Simulation summary

Formula; Symmetry; Case; Functional; Remark; Result
Tl2MgGeSe4; I-42m; -; r²SCAN+rVV10; -; "shear modulus 15.1 GPa; Young's modulus 39.1 GPa; Poisson ratio 0.30; density 6.43 g/cm³; hydrostatic bulk modulus 31.7 GPa; universal anisotropy index 0.56"
BaMgS2; Pmmn; electrons; r²SCAN with spin–orbit coupling; -; "Seebeck coefficient at 900 K (doping 1e+18 per cm³) -553 μV/K; Seebeck coefficient at 900 K (doping 1e+19 per cm³) -356 μV/K; Seebeck coefficient at 900 K (doping 1e+20 per cm³) -171 μV/K"
BaLa2O4; Cmcm; electrons; HSE06 with spin–orbit coupling; -; "Seebeck coefficient at 300 K (doping 1e+18 per cm³) -451 μV/K; Seebeck coefficient at 300 K (doping 1e+19 per cm³) -257 μV/K; Seebeck coefficient at 300 K (doping 1e+20 per cm³) -97 μV/K; Seebeck coefficient at 300 K (doping 1e+21 per cm³) -24 μV/K"
KCuC2; P42/mmc; -; HSE06; -; theoretical band gap 3.09 eV
ScPd on an AlN(000-1) substrate; -; -; r²SCAN with HSE06 band edges; this method failed its lab check; "electron barrier 2.19 eV; hole barrier 3.42 eV"
Nb3CuC; Cmcm; -; r²SCAN; -; mean interband ε2 from 800 to 2500 nm 37
Zr5Si2Te; I4/mcm; -; r²SCAN; -; "states at the Fermi level per eV per atom of its element (Zr 4d) 0.87; states at the Fermi level per eV per atom of its element (Si 3p) 0.14; states at the Fermi level per eV per atom of its element (Te 5s) 0.014; states at the Fermi level per eV per atom of its element (Te 5p) 0.045"
KCaReH9; Pnma; -; r²SCAN; -; "absorption of a small sphere in water (400 to 700 nm) 16 μm²/μm³; absorption of a small sphere in water (700 to 1350 nm) 7.3 μm²/μm³"
NiCu3; Pm-3m; on the lattice of NiPt3; HSE06; -; net moment 0.25 μB/atom
Al4SnO7; Pmn21; antisite aluminum on the tin sublattice (AlSn); r²SCAN with HSE06 band edges; -; "unpaired electrons (charge +1) 0.00; unpaired electrons (charge 0) 1; unpaired electrons (charge -1) 0.00"
Ba6Y2Co4O15; P2/c; -; r²SCAN+U; -; elastic constant (C46) 2.9 GPa
Al2Se2S; C2/m; at 600 K; r²SCAN+rVV10; -; lattice thermal conductivity (b) 3.8 W/(m K)
CaSn; Cmcm; -; r²SCAN; -; bulk modulus 42 GPa
La4Ag3O4S4; I-42m; -; r²SCAN; -; theoretical band gap 0.00 eV
C12H8I4N2O2Ru; P-1; -; r²SCAN+rVV10; -; "field gradient Vzz (Ru) 13.6 ×10²¹ V/m²; field gradient's asymmetry (Ru) 0.03; quadrupole coupling size (Ru) 151 MHz; highest NQR line (Ru) 45.4 MHz"
Ti2CdAu; Pmm2; 3 + 3 superlattice; r²SCAN; -; volume 17.7 Å³/atom
sodium beryllate (Na2BeO2); P21/c; -; r²SCAN; -; "powder d 0.00 pm/V; largest d with pump and harmonic polarised alike 0.00 pm/V"
K2TlAsCl6; R3; -; r²SCAN+rVV10; -; "hole mass (in the ab plane) 0.36 m_e; hole mass (along c) 0.43 m_e"
TiVGe; I4/mmm; -; SevenNet-0 (machine-learned potential); -; volume 15.2 Å³/atom
Sr3Al2P4; C2/c; -; r²SCAN; -; theoretical band gap 1.63 eV
bilayer with WS2 on top of SnSe2; -; -; HSE06 with r²SCAN's spin-orbit shift; -; "theoretical lower sheet's gap 1.452 eV; theoretical upper sheet's gap 2.044 eV"
titanium orthosilicate (TiSiO4); P63mc; -; DD-RSH-CAM; -; theoretical smallest direct gap 8.985 eV
calcium fluoride (CaF2); Fm-3m; defect pair of a fluorine self-interstitial and a missing calcium atom (F_i–V_Ca); HSE06; the host may rearrange around v_Ca(0); binding energy (positive if they attract) (v_Ca(0) + F_i(0) → v_Ca–F_i(0)) 1.06 eV
Mg2In2Se4S; P-3m1; -; r²SCAN+rVV10; -; "shear modulus 17.2 GPa; Young's modulus 45.0 GPa; Poisson ratio 0.30; density 4.65 g/cm³; hydrostatic bulk modulus 36.9 GPa; universal anisotropy index 1.3"
Li3GaAl2O6; C2/m; -; r²SCAN; -; "energy above hull 21 meV/atom; cohesive energy 5.35 eV/atom; density 4.02 g/cm³"
ZrAs2Te; Pm; -; r²SCAN+rVV10; -; "energy above hull 100 meV/atom; cohesive energy 4.33 eV/atom; density 6.05 g/cm³; formation energy with spin-orbit coupling -0.675 eV/atom"
cubic ScAl3(111) on top of hexagonal AgCoO2(0001); -; -; r²SCAN+rVV10; this method failed a lab check: work of separation; work of separation 2.31 J/m²
Pu2RuPt3Si4; P-4m2; -; r²SCAN; -; "mean Bader charge (Pu) 1.54 e; mean Bader charge (Ru) -0.73 e; mean Bader charge (Pt) -1.92 e; mean Bader charge (Si) 0.86 e"
Ca9La3Ni3Ti5TaN18; Fmm2; double counting: fixed, bands: pbesol, kelvin: 600; PBEsol+DMFT at 600 K with a fixed double counting; -; magnetic ions' share of the states at the poorer edge of the gap by DMFT, taken as 0 if there is no gap or a wide band sets it 0.00 %
La2GeAs; Cmcm; -; r²SCAN+rVV10; -; "permittivity at 633 nm (ε1) 9.3; permittivity at 633 nm (ε2) 10"
Rh4Pt; I4/m; -; GGA-PBEsol; -; lowest optical phonon at the zone centre (negative if imaginary) 157.2 cm⁻¹
In4N3P; Pm; -; PET-MAD-S 1.6+D3(BJ) (machine-learned potential); -; volume 17.5 Å³/atom